Formula & Space group & Functional & Result \\
\hline
tetragonal Al1 Cu1 Ga1 & No. 131 & r2SCAN & resistivity times mean free path along worst axis 10.0 ×10⁻¹⁶ Ω m² \\
rhombohedral ordered HfAs0.5P0.5 & No. 160 & r2SCAN & resistivity times mean free path along worst axis 181 ×10⁻¹⁶ Ω m² \\
monoclinic Al2 Au1 La8 & No. 12 & r2SCAN & resistivity times mean free path along worst axis 36.1 ×10⁻¹⁶ Ω m² \\
monoclinic Al1 Pd8 Se2 & No. 12 & r2SCAN & resistivity times mean free path along worst axis 27.3 ×10⁻¹⁶ Ω m² \\
monoclinic ordered VTe1.5Se0.5 & No. 6 & r²SCAN+rVV10 & resistivity times mean free path along worst axis 102 ×10⁻¹⁶ Ω m² \\
orthorhombic ordered SbTe0.5Se2.5 & No. 63 & r²SCAN+rVV10 & resistivity times mean free path along worst axis 883 ×10⁻¹⁶ Ω m² \\
tetragonal Ga3 Ge1 La1 Pd1 & No. 107 & r2SCAN & resistivity times mean free path along worst axis 44.2 ×10⁻¹⁶ Ω m² \\
monoclinic Cl8 Co2 Rh1 & No. 12 & r²SCAN+U+rVV10 & resistivity times mean free path along worst axis 762 ×10⁻¹⁶ Ω m² \\
tetragonal Cu2 Pd6 Pt1 & No. 136 & r2SCAN & resistivity times mean free path along worst axis 12.2 ×10⁻¹⁶ Ω m²; spin polarisation of current 37 % \\
Y2Fe2Rh2IrB4 & Fmmm & r2SCAN & resistivity times mean free path along worst axis 25.8 ×10⁻¹⁶ Ω m² \\
tetragonal Cu2 La1 Zn9 & No. 141 & r2SCAN & resistivity times mean free path along worst axis 31.5 ×10⁻¹⁶ Ω m² \\
orthorhombic Mg5 Sc2 Zr1 & No. 38 & r2SCAN & resistivity times mean free path along worst axis 38.1 ×10⁻¹⁶ Ω m² \\
tetragonal Au1 Bi2 La1 & No. 139 & r²SCAN+rVV10 & resistivity times mean free path along worst axis 51.7 ×10⁻¹⁶ Ω m² \\
rhombohedral Ag6 F12 Zr1 & No. 148 & r2SCAN & resistivity times mean free path along worst axis 190 ×10⁻¹⁶ Ω m²; spin polarisation of current -100 % \\
orthorhombic Cr3 Mn1 & No. 71 & r2SCAN & resistivity times mean free path along worst axis 25.9 ×10⁻¹⁶ Ω m² \\
PaCo5P2 & Immm & r2SCAN & resistivity times mean free path along worst axis 29.3 ×10⁻¹⁶ Ω m²; spin polarisation of current 20 % \\
orthorhombic B2 Co1 Mn2 & No. 65 & r2SCAN & resistivity times mean free path along worst axis 13.0 ×10⁻¹⁶ Ω m²; spin polarisation of current 59 % \\
W2Mn3Fe & R-3m & r2SCAN & resistivity times mean free path along worst axis 27.5 ×10⁻¹⁶ Ω m² \\
orthorhombic Ag3 In8 Sr3 & No. 71 & r2SCAN & resistivity times mean free path along worst axis 32.6 ×10⁻¹⁶ Ω m² \\
orthorhombic Ba1 In4 La1 Pd2 & No. 38 & r2SCAN & resistivity times mean free path along worst axis 24.4 ×10⁻¹⁶ Ω m² \\
CaIrIn3Ga & Pmma & r2SCAN & resistivity times mean free path along worst axis 49.1 ×10⁻¹⁶ Ω m² \\
monoclinic Ir1 Li5 O6 & No. 12 & r2SCAN & resistivity times mean free path along worst axis 62.7 ×10⁻¹⁶ Ω m²; spin polarisation of current 100 % \\
rhombohedral Cu1 Ni2 Pd1 Sc4 & No. 166 & r2SCAN & resistivity times mean free path along worst axis 10.9 ×10⁻¹⁶ Ω m² \\
tetragonal Cu5 S4 & No. 121 & r2SCAN & resistivity times mean free path along worst axis 15.2 ×10⁻¹⁶ Ω m² \\
Zr3IrPtAuZn3 & P-6 & r2SCAN & resistivity times mean free path along worst axis 31.0 ×10⁻¹⁶ Ω m² \\
orthorhombic Ca2 Pt1 Rh1 Zn1 & No. 44 & r2SCAN & resistivity times mean free path along worst axis 25.5 ×10⁻¹⁶ Ω m² \\
orthorhombic Ca2 In1 Mg1 & No. 63 & r2SCAN & resistivity times mean free path along worst axis 33.5 ×10⁻¹⁶ Ω m² \\
tetragonal Mg4 Pd3 Zn1 & No. 123 & r2SCAN & resistivity times mean free path along worst axis 15.1 ×10⁻¹⁶ Ω m² \\
monoclinic In3 Sr1 Zn2 & No. 12 & r2SCAN & resistivity times mean free path along worst axis 54.0 ×10⁻¹⁶ Ω m² \\
Y2ScZrBi4 & P2/m & r²SCAN+rVV10 & resistivity times mean free path along worst axis 28.6 ×10⁻¹⁶ Ω m² \\
tetragonal Ag1 Sn2 Zr1 & No. 129 & r2SCAN & resistivity times mean free path along worst axis 22.6 ×10⁻¹⁶ Ω m² \\
hexagonal Nb1 Se4 V1 & No. 187 & r²SCAN+rVV10 & resistivity times mean free path along worst axis 378 ×10⁻¹⁶ Ω m²; spin polarisation of current 9 % \\